Computed values

## trigonal LuYAl2O6 (P-3m1)
DFT-PBE results
cell volume (10 atoms): 117.0 Å³
volume per atom: 11.70 Å³